First-principles data

Within r²SCAN+rVV10, Os2P2Th (P3221) (remark: another defect is cheaper) is found to have a lowest antisite pair formation energy of 8.18 eV.
Within HSE, Al3PtTi2 (P63/mmc) (remark: doubtful: it includes the strain energy of another functional's geometry) is found to have a formation enthalpy of -0.80 eV atom⁻¹.
Br4MnZn (R-3m) was studied in r²SCAN+U+rVV10, where its effective hole mass parallel to the ab plane equals 1.6 mₑ and its hole effective mass along the c axis equals 25 mₑ.
Within r²SCAN+rVV10 with HSE06 band edges, a tetragonal TaO2(110)/hexagonal AlN(11-20) stack (remark: this method failed a lab check: a barrier's change between two metals on one substrate) is found to have a barrier height ΦBn of 2.25 eV and a barrier height ΦBp of 3.40 eV.
Within r²SCAN+rVV10 with HSE06 band edges, the rhombohedral GeSb2Te4(0001)/rhombohedral BaTiF6(11-20) interface is found to have a valence band discontinuity ΔEv (positive if higher in GeSb2Te4) of 5.98 eV and a conduction band discontinuity ΔEc (positive if higher in GeSb2Te4) of -0.430 eV.
Fe2RuTi3 (P4/mmm) was studied in r²SCAN, where its average Ti Bader charge equals 1.32 e, its average Fe Bader charge equals -1.23 e and its average Ru Bader charge equals -1.49 e.
double perovskite O6SbSmSr2 was studied in r²SCAN, where its electron Fröhlich coupling constant equals 2.17, its polaron binding energy for electrons equals 132 meV, its electron-polaron mass m_pol equals 0.70 mₑ and its mean polar LO phonon energy equals 59 meV.
CoPd (R-3m) was studied in r²SCAN, where its zz component of the Co electric-field-gradient tensor in its principal axis system equals 1.01 ×10²¹ V/m², its (Vxx − Vyy)/Vzz at the Co site equals 0.00, its Co quadrupolar coupling magnitude equals 10.3 MHz, its highest nuclear quadrupole resonance frequency of cobalt equals 2.21 MHz, its zz component of the Pd electric-field-gradient tensor in its principal axis system equals 4.31 ×10²¹ V/m² and its (Vxx − Vyy)/Vzz at the Pd site equals 0.00.